[r²SCAN] Ta7Ni [No. 200]: unit-cell volume = 139.4 Å³, number of atoms in the cell = 8